First-principles data

Q: What does r2SCAN+rVV10 give for PbBiS3Cl (C2/m)?
A: The cell volume is 594.7 Å³ and the number of formula units Z is 4.

Task: estimate the DFT-PBEsol result for ScRhPtIn (I-4m2).
Answer: cell volume (8 atoms) 131.9 Å³

Q: What does DFT-r2SCAN give for intermetallic Ru3Rh (P-3m1, no. 164)?
A: The cell volume is 380.2 Å³ and the number of atoms in the cell is 28.

Task: estimate the DFT-r2SCAN result for intermetallic BaSrAg (Pbca, no. 61).
Answer: cell volume (24 atoms) 1027 Å³

Q: What does r2SCAN+rVV10 give for the gold molybdenum sulfide AuMo3S6 (P-6m2, no. 187)?
A: The cell volume (Z = 1) is 177.3 Å³.

Q: What does PET-OMat-S (machine-learned potential) give for intermetallic Ni6CoCu2In6 (R-3, no. 148)?
A: The cell volume (hexagonal axes) is 728.0 Å³ and the number of atoms in the cell is 45.

Task: estimate the optB88-vdW result for TiTa2Al2 (P4/mbm).
Answer: cell volume (Z = 2) 169.1 Å³

Task: estimate the DFT-r2SCAN result for the yttrium iron germanide YFe2Ge2 (I4/mmm, no. 139).
Answer: cell volume (Z = 2) 167.1 Å³

Q: What does DFT-PBEsol give for the aluminum antimonide AlSb?
A: The cell volume (8 atoms) is 241.4 Å³.

Task: estimate the DFT-HSE06 result for the silver sulfide Ag2S3 (Fdd2, no. 43).
Answer: cell volume (40 atoms) 1026 Å³

Task: estimate the DFT-r2SCAN result for Ba5Hf3C2O10 (Pmma, no. 51).
Answer: cell volume (40 atoms) 679.2 Å³ and volume per atom 16.98 Å³

Q: What does BEEF-vdW give for the lithium uranium oxide Li6UO6 (R-3m, no. 166)?
A: The cell volume (hexagonal axes, Z = 3) is 457.7 Å³.

Task: estimate the DFT-r2SCAN result for intermetallic Cs2Pt7 (P6/m, no. 175).
Answer: cell volume 268.1 Å³ and number of atoms in the cell 9

Q: What does DFT-r2SCAN give for the terbium nickel silicide TbNiSi2 (Cmcm, no. 63)?
A: The cell volume is 258.7 Å³ and the number of formula units Z is 4.

Task: estimate the DFT (LDA) result for ZnGeN2 (R3m, no. 160).
Answer: cell volume (hexagonal axes, 12 atoms) 134.6 Å³

Task: estimate the DFT-HSE06 result for SrAg2V4O12 (P4/nbm).
Answer: cell volume (38 atoms) 571.9 Å³ and volume per atom 15.05 Å³

Q: What does DFT-r2SCAN give for LiCo2Ni2 (P-3m1)?
A: The cell volume is 54.45 Å³ and the number of atoms in the cell is 5.

Task: estimate the SevenNet-l3i5 (machine-learned potential) result for the strontium zinc iron oxide Sr3ZnFe2O6 (P4/mmm, no. 123).
Answer: cell volume 171.5 Å³, number of formula units Z 1 and volume per atom 14.29 Å³

Task: estimate the DFT-PBEsol result for the strontium copper arsenide SrCuAs (P4/nmm, no. 129).
Answer: cell volume (6 atoms) 127.6 Å³

Task: estimate the DFT-r2SCAN result for the hafnium titanium vanadium nitride Hf2Ti3VN6 (Cm, no. 8).
Answer: cell volume (24 atoms) 244.6 Å³

Task: estimate the DFT-r2SCAN result for the sodium holmium titanium oxide NaHoTi2O6 (P21/m, no. 11).
Answer: cell volume (Z = 2) 217.6 Å³

Task: estimate the PBEsol+D3 result for the rubidium copper carbide RbCuC2 (P4/mmm, no. 123).
Answer: cell volume 95.67 Å³ and number of formula units Z 1

Q: What does SevenNet-l3i5 (machine-learned potential) give for WNbAlC (P-6m2)?
A: The cell volume (8 atoms) is 113.6 Å³ and the volume per atom is 14.20 Å³.

Task: estimate the SevenNet-l3i5 (machine-learned potential) result for hexagonal-diamond Ge.
Answer: cell volume (4 atoms) 95.57 Å³